DFT results

At the Boltzmann equation in r2SCAN level, CsIO₃ (I4cm) (temperature: 300) shows an average lattice thermal conductivity at 300 K (r2SCAN) of 0.82 W/m·K, a minimum over directions of the lattice thermal conductivity κ_l at 300 K from r2SCAN Boltzmann transport of 0.81 W/m·K, a lattice thermal conductivity anisotropy ratio κ_max/κ_min at 300 K (BTE, r2SCAN) of 1.03, an average phonon linewidth-to-frequency ratio at 300 K from the Boltzmann transport equation with r2SCAN of 6.47 % and a fractional contribution of intermode tunnelling to κ_ph at T = 300 K from the phonon Boltzmann equation in r2SCAN of 26.29 %. At the Boltzmann equation in r2SCAN level, Pb3Sb4O9 (R3) (temperature: 300) shows an average lattice thermal conductivity at 300 K (r2SCAN) of 0.63 W/m·K, a minimum over directions of the lattice thermal conductivity κ_l at 300 K from r2SCAN Boltzmann transport of 0.62 W/m·K, a lattice thermal conductivity anisotropy ratio κ_max/κ_min at 300 K (BTE, r2SCAN) of 1.03, an average phonon linewidth-to-frequency ratio at 300 K from the Boltzmann transport equation with r2SCAN of 7.97 % and a fractional contribution of intermode tunnelling to κ_ph at T = 300 K from the phonon Boltzmann equation in r2SCAN of 49.48 %.